Calculated properties

crystal  symmetry  functional  L*  CIELAB a*  CIELAB b* (+ yellow, − blue)  chroma (C*_ab)
Y3Pd2  P4/mbm  r2SCAN meta-GGA  79  -1  9  9
Ba3Cu2Ga2  C2/m  r2SCAN meta-GGA  78  1  10  10